Computed values

| compound | symmetry | case | functional | volume [Å³/atom] |
|---|---|---|---|---|
| C12 Rh5 Tm8 | C2/m, no. 12 | - | r²SCAN | 13.9 |
| Lu1 Sc1 Si1 | I4/mmm, no. 139 | - | r²SCAN | 21.8 |
| In1 Ta2 Ti2 | I4/mmm, no. 139 | - | r²SCAN | 18.2 |
| Co1 Pt4 V5 | P4/mmm, no. 123 | - | r²SCAN | 13.8 |
| AgAuSn | F-43m | - | r²SCAN | 22.3 |
| Ba1 Cd1 F8 H4 | F222, no. 22 | - | HSE | 12.6 |
| Al1 Ga1 N2 | P3m1, no. 156 | - | r2SCAN+rVV10 | 10.8 |
| B1 La1 Pt3 | P4mm, no. 99 | - | r²SCAN | 16.8 |
| Ag1 Cu1 Pd2 | R3m, no. 160 | - | r²SCAN | 14.7 |
| Cd1 Mg2 Te4 Zn1 | I-4, no. 82 | - | r²SCAN | 32.8 |
| Hf3 Rh2 Ru1 | P4/mmm, no. 123 | at 8 GPa | GGA-PBEsol | 16.1 |
| Cr3 Pd7 | C2/m, no. 12 | spins alternating (010) planes | GGA-PBEsol | 14.0 |